Calculated properties

cubic Mg₄AcLa (F4̄3m), ion: H, by: interstitial by the learned potential PET-MAD (on structures that it relaxed and DFT didn't) => migration barrier for interstitial H, by a learned potential 0.20 eV, migration barrier for interstitial H in all three directions, by a learned potential 0.20 eV